DFT results

formula & space group & system & functional & remark & result \\
\hline
R-3m RbLaS2(10-11) on I4/mmm Bi2O2Se(103) & - & - & r²SCAN+rVV10 with HSE06 band edges & - & VBO (RbLaS2 relative to Bi2O2Se) -0.63 eV \\
C & Fd-3m & interstitial Mn & r²SCAN with HSE06 band edges & - & charge-state transition level (+/0) referenced to the VBM 1.92 eV; charge-state transition level (+/0) under the CBM 3.38 eV; charge-state transition level (0/−) referenced to the VBM 3.50 eV; charge-state transition level (0/−) under the CBM 1.81 eV; charge-state transition level (−/2−) referenced to the VBM 5.14 eV; charge-state transition level (−/2−) under the CBM 0.16 eV \\
SnAuPt4 & P2_1/m, #11 & Al-on-Pt substitution (Al_Pt) (next to 1 Au, 10 Pt and 1 Sn), 1-in-16 replacement & GGA-PBEsol & - & substitution energy -1.97 eV \\
Al3Zn2La3 & Cmcm, #63 & - & r2SCAN meta-GGA & - & C44 22.5 GPa; C55 53.5 GPa; C66 36.9 GPa \\
Zn4Au5Cu & P4/mmm, #123 & - & r2SCAN meta-GGA & - & resistivity × MFP, worst axis 9.67 ×10⁻¹⁶ Ω m² \\
wurtzite GaN & P6_3mc, #186 & C-on-Ga substitution complexed with a S-on-N substitution (C_Ga–S_N) & r2SCAN meta-GGA & - & charge-state transition level (2+/+) referenced to the VBM 1.85 eV \\
C6H12O14P2Zn & P-1, #2 & valence-band holes & HSE06+SOC & The holes are so heavy that they may hop rather than move in bands, which the calculation assumes & S (300 K, doping 1e+18 cm⁻³) 721 uV/K; S (300 K, doping 1e+19 cm⁻³) 523 uV/K; S (300 K, doping 1e+20 cm⁻³) 325 uV/K; S (300 K, doping 1e+21 cm⁻³) 139 uV/K \\
Co4Fe3 & R3, #146 & - & r2SCAN meta-GGA & - & formation energy per atom 0.02 eV per atom \\
KC3O4N3 & C2/m, #12 & electron transport & r²SCAN+SOC & The undoped crystal's own electrons and holes change the coefficient by 10 μV/K or more up to 10¹⁸ per cm³ at 900 K, and the second set's often at heavier doping and lower temperature too. Those values hang on the gap, and on giving electrons and holes the same relaxation time. r2SCAN usually makes a gap too narrow. HSE06 gives these bands a gap of 1.61 eV & S (600 K, doping 1e+18 cm⁻³) -679 uV/K; S (600 K, doping 1e+19 cm⁻³) -481 uV/K; S (600 K, doping 1e+20 cm⁻³) -286 uV/K; S (600 K, doping 1e+21 cm⁻³) -105 uV/K \\
Mn6TbGe6 & P6/mmm, #191 & - & GGA-PBEsol & - & intrinsic resistivity at 300 K 72.0 μΩ·cm \\
Ga2BaAs2 & P2_1/c, #14 & - & r²SCAN+rVV10 & - & Ga–As nearest-neighbor distance 2.50 Å; closest Ga–Ga contact distance 2.50 Å; Ba–As nearest-neighbor distance 3.26 Å \\
Ga2Mg2CaBa & P-3m1, #164 & - & r2SCAN meta-GGA & - & ε_1 at 633 nm 0.59; Im(ε) at 633 nm 16 \\
Cr3Ge & Fm-3m, #225 & (111) biaxial strain, ε = -1% & r2SCAN meta-GGA & - & net magnetization 0.50 μ_B/atom \\
La2Pt4CuAs3 & P-4m2 & - & r2SCAN meta-GGA & - & average Bader volume of La 21.0 Å3; average Bader volume of Pt 21.5 Å3; average Bader volume of Cu 13.1 Å3; average Bader volume of As 17.3 Å3 \\
C10H8BrNO2 & P-1 & - & HSE06 hybrid DFT & - & theoretical bandgap 3.78 eV \\
Ga2CuRh4Mg & P4/mmm, #123 & - & r2SCAN meta-GGA & - & principal EFG component V_zz at the Mg site -0.09 ×10²¹ V/m²; electric field gradient asymmetry η at the magnesium nucleus 0.00; magnitude of the Mg quadrupole coupling constant 0.421 MHz; highest-frequency Mg NQR line 0.126 MHz; principal EFG component V_zz at the Rh site -0.66 ×10²¹ V/m²; electric field gradient asymmetry η at the rhodium nucleus 0.72 \\